compound & space group & method & volume of the unit cell (8 atoms) [Å³] & volume per atom [Å³] \\
\hline
Ni2VGe & P21/m & r2SCAN & 98.56 & 12.32 \\